First-principles data

amorphous In70Sn30 oxide
functional: r2SCAN with HSE06's shift
remark: a learned potential made the glass
refractive index at a wavelength of 633 nm: 2.123